With r2SCAN+D4, we obtain for BiBr₃ (bismuth bromide) in C2/m, no. 12 a conventional cell volume of 579.5 Å³ and a number of atoms in the cell of 16.